crystal, space group, system, functional, remark, result
θ-Al2O3, C2/m, interstitial H next to interstitial H, r2SCAN, -, E(0/+2) - E_VBM 2.53 eV; E(-2/0) - E_VBM 4.22 eV
Li4GeO4, "Cmcm, orthorhombic", "vacancy on the Li sublattice (V_Li), Wyckoff position 8g (0.15, 0.27, 0.25)", r²SCAN with HSE06 band edges, further charges may be stable, E(-1/0) - E_VBM 1.52 eV; E_CBM - E(-1/0) 4.67 eV
Cd4Te2SeS, "I-42m, tetragonal", H at an interstitial site (H_i), r²SCAN+rVV10 with HSE06 band edges, further charges may be stable, E(-1/+1) - E_VBM 1.30 eV; E_CBM - E(-1/+1) 0.08 eV
zinc blende ZnS, "F-43m, cubic", C incorporated on the S sublattice (C_S), HSE06, -, E(-2/-1) - E_VBM 2.03 eV; E_CBM - E(-2/-1) 1.34 eV
Al4Sb3As, P-43m, Co on Al's site, r²SCAN+rVV10 with HSE06 band edges, -, E(-1/0) - E_VBM 0.30 eV; E_CBM - E(-1/0) 1.12 eV
Ag3HfF7, "Cm, monoclinic", H at an interstitial site (H_i), r²SCAN with HSE06 band edges, further charges may be stable, E(-1/+1) - E_VBM 2.54 eV
ordered Hf0.5Ti0.5O2, "I41/a, tetragonal", antisite Ti on the Hf sublattice (Ti_Hf), r²SCAN with HSE06 band edges, -, E(0/+2) - E_VBM 0.68 eV; E_CBM - E(0/+2) 4.29 eV; E(-1/0) - E_VBM 3.70 eV; E_CBM - E(-1/0) 1.27 eV; E(-2/-1) - E_VBM 4.22 eV
ZnSeO3, "Pnma, orthorhombic", "S incorporated on the O sublattice (S_O), Wyckoff 8d, x = 0.19, y = 0.08, z = 0.37", HSE06, further charges may be stable, E(-4/0) - E_VBM 4.02 eV; E_CBM - E(-4/0) 1.16 eV